We ran r²SCAN on PtCu7 (space group No. 225) and found that its reflectance (450 nm) is 62 %, its reflectance (550 nm) is 69 %, its reflectance (633 nm) is 71 % and its reflectance (650 nm) is 71 %.
When Rb3AgPu2O9 (space group No. 164) is calculated with r2SCAN+U, the volume is 15.9 Å³/atom.
When P3121 GeO2(10-10) on P21 HfZrO4(10-2) [ferroelectric hafnia (210)] is calculated with r2SCAN+rVV10 with HSE06 band edges, the valence offset (film less substrate) is -0.72 eV and the conduction offset (film less substrate) is -1.01 eV.
When LaAgTeS (space group R-3m) is calculated with r2SCAN+rVV10, the mean Bader basin volume (Ag) is 22.9 Å³, the mean Bader basin volume (La) is 21.9 Å³, the mean Bader basin volume (Te) is 36.5 Å³ and the mean Bader basin volume (S) is 29.6 Å³.
When Rb3Ce3PaTe8 (space group R-3m) is calculated with r2SCAN+rVV10, the mean electron effective mass is 36.00 m_e.
We ran PBEsol on C6H28N6S6Ge2 (space group No. 2) (on the lattice of C6H28N6S6Sn2) and found that its static dielectric constant is 6.1.
When CZTS (Cu2ZnSnS4) (space group No. 31) is calculated with r²SCAN, the electron-phonon coupling λ with 0.05 holes per atom in r2SCAN is 0.10, the logarithmic mean energy of the phonons that couple with 0.05 holes per atom in r2SCAN is 13.9 meV, the superconducting temperature by anisotropic theory with 0.05 holes per atom in r2SCAN is 0.0 K and the superconducting temperature with 0.05 holes per atom in r2SCAN is 0.0 K.
When CaLaAsSe (space group R3m) (at 600 K) is calculated with r2SCAN+rVV10, the lattice thermal conductivity within one 100 nm grain (a) is 2.9 W/(m K), the lattice thermal conductivity within one 100 nm grain (b) is 2.9 W/(m K) and the lattice thermal conductivity within one 100 nm grain (c) is 1.7 W/(m K).